GGA-PBEsol gives Pt₈Pd (I4/mmm, tetragonal) a volume of the unit cell of 269.3 Å³ and a number of formula units Z of 2.
PET-OMAD-S (machine-learned potential) gives PbGe₁₃Si₂ (P3m1, trigonal) a volume of the unit cell (16 atoms) of 373.5 Å³.
r²SCAN+U gives Rb₄CuPu₃O₁₂ (P1, triclinic) a volume of the unit cell (20 atoms) of 328.0 Å³.
GGA-PBEsol gives MnFeTe₂ (P3̄m1, trigonal) a volume of the unit cell of 74.83 Å³, a number of formula units Z of 1 and a volume per atom of 18.71 Å³.
GGA-PBEsol predicts that ordered CdS₀.₂₅Se₀.₅Te₀.₂₅ (P2/m, monoclinic) has a volume of the unit cell (8 atoms) of 183.4 Å³ and a volume per atom of 22.92 Å³.
r²SCAN+rVV10 gives HfAl₂Ge (I4/mmm, tetragonal) a volume of the unit cell of 134.2 Å³ and a number of atoms in the cell of 8.
GGA-PBE predicts that Co₇P₅Sb₂ (Cmc2₁, orthorhombic) has a volume of the unit cell (56 atoms) of 743.7 Å³.
r²SCAN predicts that Cu₂HfO₄ (P1̄, triclinic) has a volume of the unit cell (28 atoms) of 306.3 Å³.
SCAN predicts that CsGaOSe (Pmm2, orthorhombic) has a volume of the unit cell of 101.6 Å³, a number of formula units Z of 1 and a volume per atom of 25.41 Å³.
GGA-PBE gives ordered Ba₀.₅Sr₀.₅TiO₃ (P4/mmm, tetragonal) a volume of the unit cell of 126.7 Å³, a number of atoms in the cell of 10 and a volume per atom of 12.67 Å³.
mBEEF gives Ta2MoIr (Fm-3m) a volume of the unit cell (Z = 4) of 252.6 Å³.
DFT-LDA gives Cd₂HgAsI₃ (Pm, monoclinic) a volume of the unit cell of 245.3 Å³ and a number of atoms in the cell of 7.
vdW-DF predicts that wurtzite cadmium oxide (P6₃mc, hexagonal) has a volume of the unit cell (Z = 2) of 70.94 Å³.
r²SCAN gives Chevrel-phase SnMo₆S₈ a volume of the unit cell (hexagonal axes, 45 atoms) of 850.1 Å³.
MACE-MPA-0 (machine-learned potential) gives BeCuSn₂As₄ (I4̄2m, tetragonal) a volume of the unit cell (16 atoms) of 379.2 Å³.
r²SCAN+rVV10 predicts that Y₂CuSiI₂ (P3m1, trigonal) has a volume of the unit cell of 163.1 Å³ and a number of atoms in the cell of 6.
r²SCAN predicts that Li₂PtSb (F4̄3m, cubic) has a volume of the unit cell (16 atoms) of 251.2 Å³.
MACE-MPA-0 (machine-learned potential) gives Be₃ZnO₄ (Amm2, orthorhombic) a volume of the unit cell of 138.4 Å³ and a number of atoms in the cell of 16.
GGA-PBEsol gives Sr₂PdO₄ (Pbam, orthorhombic) a volume of the unit cell of 194.8 Å³ and a number of atoms in the cell of 14.
B3LYP predicts that δ-AuSn has a volume of the unit cell of 99.68 Å³ and a number of formula units Z of 2.
HSE predicts that B19 TiNi (Pmma) has a volume of the unit cell (4 atoms) of 53.41 Å³ and a volume per atom of 13.35 Å³.
LAK predicts that CaAl₂C₂ (P3̄m1, trigonal) has a volume of the unit cell (Z = 1) of 65.16 Å³ and a volume per atom of 13.03 Å³.
r²SCAN gives MgSnO3 (Pnma) a volume of the unit cell (20 atoms) of 219.7 Å³ and a volume per atom of 10.99 Å³.
GGA-PBEsol predicts that Pd₂Ni₆N (Fm3̄m, cubic) has a volume of the unit cell (Z = 4) of 390.6 Å³.
PET-OMat-S (machine-learned potential) predicts that HfZrTi₂Te₆ (Pm, monoclinic) has a volume of the unit cell of 265.6 Å³ and a number of formula units Z of 1.
optB88-vdW gives SrSnO₂ (P4mm, tetragonal) a volume of the unit cell of 71.86 Å³ and a number of formula units Z of 1.
HSE predicts that LiInS2 (P3m1) has a volume of the unit cell (Z = 1) of 81.41 Å³.
r²SCAN+rVV10 gives NaNb2PS10 (C2/c) a volume of the unit cell of 2493 Å³ and a number of formula units Z of 8.
r²SCAN+rVV10 gives AuTcBr6 (C2/m) a volume of the unit cell of 454.1 Å³ and a number of formula units Z of 2.
r²SCAN gives MgWN₂ (P2₁/m, monoclinic) a volume of the unit cell of 79.84 Å³, a number of atoms in the cell of 8 and a volume per atom of 9.980 Å³.
r²SCAN gives ordered CsCaAs₀.₂₅P₀.₂₅Sb₀.₅ (I4mm, tetragonal) a volume of the unit cell (24 atoms) of 958.9 Å³.
DFT-LDA gives LiCaF₃ (Pm3̄m, cubic) a volume of the unit cell of 48.43 Å³ and a number of formula units Z of 1.